rutile-type tungsten dioxide / revPBE / volume of the unit cell 68.24 Å³ / number of formula units Z 2
IrTi2S6 (C2/m) / r²SCAN+rVV10 / volume of the unit cell 342.2 Å³ / number of atoms in the cell 18
Cd2MgSb2 (P-3m1) / DFT-r2SCAN / volume of the unit cell (5 atoms) 133.8 Å³
NiPt2Fe (C2/m) / DFT-r2SCAN / volume of the unit cell 108.2 Å³ / number of atoms in the cell 8 / volume per atom 13.53 Å³
2H-elemental silver / EAM (force field) / volume of the unit cell (2 atoms) 34.20 Å³
Ge2N2O (Cmc21) / DFT-PBEsol / volume of the unit cell (20 atoms) 277.1 Å³ / volume per atom 13.86 Å³
InPt7 (Fm-3m) / DFT-r2SCAN / volume of the unit cell (Z = 4) 504.5 Å³ / volume per atom 15.77 Å³
tetragonal TlSe (I4/mcm) / DFT-HSE06 / volume of the unit cell (16 atoms) 473.3 Å³ / volume per atom 29.58 Å³
Ca2Sr3BaS6 (Cm) / DFT-HSE06 / volume of the unit cell 644.6 Å³ / number of atoms in the cell 24
CdCu5Ba6Li5Ge4Si2S24 (P1) / DFT-r2SCAN / volume of the unit cell (Z = 1) 1071 Å³
FeVO3 (R3c) / BEEF-vdW / volume of the unit cell (hexagonal axes) 306.1 Å³ / number of formula units Z 6 / volume per atom 10.20 Å³
NbIr2Co (Cmcm) / DFT-r2SCAN / volume of the unit cell (16 atoms) 222.9 Å³
Ga2PtBa4 (P-3m1) / DFT-r2SCAN / volume of the unit cell (7 atoms) 296.5 Å³ / volume per atom 42.36 Å³
Sn6Pb5Si (P1) / DFT-PBE / volume of the unit cell 457.2 Å³ / number of atoms in the cell 12
Zn2SeS (Cm) / DFT-PBEsol / volume of the unit cell 332.7 Å³ / number of formula units Z 4
C20H8S2 (P21/c) / r²SCAN+D3(BJ)-ATM / volume of the unit cell 638.2 Å³ / number of atoms in the cell 60 / volume per atom 10.64 Å³
Nd2Pd3Sb4 (P21/m) / r²SCAN+rVV10 / volume of the unit cell 416.5 Å³ / number of atoms in the cell 18
Zn3Mg2Se4Te (Imm2) / SevenNet-0 (machine-learned potential) / volume of the unit cell (20 atoms) 522.9 Å³ / volume per atom 26.14 Å³
PtPdSe2S2 (P-1) / MACE-MPA-0 (machine-learned potential) (remark: doubtful: it relaxed to a cell whose proportions differ from the given one's by over 8%) / volume of the unit cell 295.9 Å³ / number of formula units Z 2 / volume per atom 24.66 Å³
CuSe2Cl (P21/c) / r²SCAN+D3(BJ) / volume of the unit cell (16 atoms) 372.8 Å³
VNb3Mn2O12 (Pc) / r²SCAN+U / volume of the unit cell (Z = 2) 411.5 Å³
InBaGeH (P3m1) / r²SCAN+rVV10 / volume of the unit cell 93.92 Å³ / number of formula units Z 1
Cs2F (P63/mmc) / r²SCAN+rVV10 / volume of the unit cell (Z = 2) 276.5 Å³
Al6RhFe5 (P2/m) / DFT-r2SCAN / volume of the unit cell 151.7 Å³ / number of atoms in the cell 12 / volume per atom 12.64 Å³
Cu3Ni2 (Immm) / MEAM (force field) / volume of the unit cell (10 atoms) 114.3 Å³ / volume per atom 11.43 Å³
InSiTe3 (R-3) / HSE06+D3 / volume of the unit cell (hexagonal axes, Z = 6) 868.2 Å³ / volume per atom 28.94 Å³
Cd5Se4Te (I-4m2) / PET-OMat-S+D3(BJ) (machine-learned potential) / volume of the unit cell (20 atoms) 596.9 Å³
BaSiCl4F2 (I4/mmm) / DFT-r2SCAN / volume of the unit cell (16 atoms) 474.1 Å³
Zn3BeS2Se2 (Amm2) / DFT-PBEsol / volume of the unit cell (Z = 2) 309.9 Å³
Y6TeO12 (R-3) / DFT-PBEsol / volume of the unit cell (hexagonal axes) 762.4 Å³ / number of atoms in the cell 57
Hf4TiSSe9 (Cm) / rVV10 / volume of the unit cell 747.3 Å³ / number of formula units Z 2 / volume per atom 24.91 Å³
TlYbS2 (P63/mmc) / DFT-r2SCAN / volume of the unit cell 201.0 Å³ / number of atoms in the cell 8